First-principles data

formula	symmetry	method	E_form [eV/atom]
tetragonal Cu₂Hg₂SnSe₅	P4/mmm, tetragonal	r²SCAN+rVV10	-0.15
SrRhSn2	Cmcm	DFT-r2SCAN	-0.69